Simulation summary

With r2SCAN, we obtain for cubic titanium trialuminide a work of adhesion on sapphire(0001) (r2SCAN) of 0.70 J m⁻², a specific interfacial energy with the (0001) face of α-alumina calculated using r2SCAN of 2.27 J m⁻² and a W_adh/(2γ_film) on a sapphire(0001) substrate calculated with r²SCAN of 0.32.